Computed values

[GGA-PBEsol] Cd₂Zn₅O₇ (R3m, No. 160): conventional cell volume (hexagonal axes) = 540.4 Å³, number of formula units Z = 3